Calculations on GaSc2S in P6_3/mmc with SevenNet-l3i5 (machine-learned potential) yield a conventional cell volume (8 atoms) of 157.1 Å³.
With r²SCAN, we obtain for AuZr3C in Cmcm a conventional cell volume (20 atoms) of 363.0 Å³.
With r²SCAN, we obtain for Ta2YLi2O7 in I4/mmm a conventional cell volume of 282.0 Å³ and a number of formula units Z of 2.
With HSE06+D3, we obtain for LaHCl2 in R3m a conventional cell volume (hexagonal axes, 12 atoms) of 277.8 Å³ and a volume per atom of 23.15 Å³.
Calculations on AlGa4Sb4As in I-4m2 with HSE yield a conventional cell volume of 555.7 Å³ and a number of atoms in the cell of 20.
Calculations on CuAuSrSi2 in F222 with vdW-DF-cx yield a conventional cell volume of 366.8 Å³ and a number of atoms in the cell of 20.
With GGA-PBEsol, we obtain for W4Al in I4/m a conventional cell volume of 154.6 Å³, a number of formula units Z of 2 and a volume per atom of 15.46 Å³.
With r²SCAN, we obtain for V2Tb2O7 in Fd-3m a conventional cell volume (88 atoms) of 1007 Å³.
With optB88-vdW, we obtain for Zn2P2S6 in C2/m a conventional cell volume of 405.0 Å³ and a number of atoms in the cell of 20.
Calculations on MnMoRh2 in P4/mmm with SevenNet-l3i5 (machine-learned potential) (remark: not the ground state) yield a conventional cell volume (12 atoms) of 170.5 Å³ and a volume per atom of 14.21 Å³.
With MACE-MPA-0 (machine-learned potential), we obtain for ScGdGe in I4/mmm a conventional cell volume (Z = 4) of 284.4 Å³ and a volume per atom of 23.70 Å³.
With r²SCAN, we obtain for TlAgHgTeSe in Pnma a conventional cell volume (20 atoms) of 589.8 Å³ and a volume per atom of 29.49 Å³.
With rev-vdW-DF2, we obtain for super-tetragonal FeBiO3 a conventional cell volume (Z = 1) of 65.53 Å³.
With PET-OMat-S (machine-learned potential), we obtain for Pb4SSeTe2 in Fmmm a conventional cell volume (64 atoms) of 2045 Å³ and a volume per atom of 31.95 Å³.
With DFT-LDA, we obtain for InGeTe3 in P-31m a conventional cell volume (10 atoms) of 304.0 Å³.
Calculations on Eu3BrCl5 in P3m1 with r²SCAN yield a conventional cell volume of 259.5 Å³ and a number of formula units Z of 1.
Calculations on Pd4AgAu2 in C2/c with PET-OMAD-S (machine-learned potential) yield a conventional cell volume (Z = 4) of 433.1 Å³.
With SevenNet-l3i5 (machine-learned potential), we obtain for Cu6Ni in C2/m a conventional cell volume (Z = 2) of 163.0 Å³.
Calculations on Sn2Bi2Te5 in P-3m1 with r2SCAN+rVV10 yield a conventional cell volume (Z = 1) of 301.9 Å³ and a volume per atom of 33.54 Å³.
Calculations on Ni2B in I4/mcm with r²SCAN yield a conventional cell volume (Z = 4) of 102.4 Å³.
Calculations on AlNbTi2C2 in P6_3/mmc with GGA-PBEsol yield a conventional cell volume (Z = 2) of 153.4 Å³ and a volume per atom of 12.78 Å³.
With r²SCAN, we obtain for Rh3Ir in Pm-3m a conventional cell volume (4 atoms) of 55.31 Å³.
With GGA-PBEsol, we obtain for CoRu3W4 in I4/mmm a conventional cell volume of 226.1 Å³ and a number of atoms in the cell of 16.
Calculations on Ni3Co3Ge2Si4 in Pm with PET-OMAD-S (machine-learned potential) yield a conventional cell volume (12 atoms) of 138.8 Å³.
With PET-OMat-S (machine-learned potential), we obtain for ZnLa4HgSe8 in I-4 a conventional cell volume of 907.7 Å³ and a number of atoms in the cell of 28.
With r2SCAN+rVV10, we obtain for Cr4Se5Br2 in C2/m a conventional cell volume (Z = 2) of 482.7 Å³.
Calculations on Ca2InVO6 in P4/mmm with GGA-PBEsol yield a conventional cell volume of 122.8 Å³, a number of atoms in the cell of 10 and a volume per atom of 12.28 Å³.
Calculations on LaBi2Sb in P4/mmm with r2SCAN+rVV10 yield a conventional cell volume of 119.7 Å³, a number of atoms in the cell of 4 and a volume per atom of 29.93 Å³.
With r²SCAN, we obtain for Zn2SnGe2O8 in C2/m a conventional cell volume (Z = 2) of 285.5 Å³.
Calculations on AgCuBeSiTe4 in I-4 with HSE yield a conventional cell volume of 426.7 Å³ and a number of formula units Z of 2.
With PET-MAD-S 1.6 (machine-learned potential), we obtain for SnCdAg2Se2Te2 in Fmm2 a conventional cell volume of 989.2 Å³ and a number of atoms in the cell of 32.
With r²SCAN, we obtain for Si4C3Ge in Amm2 a conventional cell volume of 201.8 Å³, a number of formula units Z of 2 and a volume per atom of 12.61 Å³.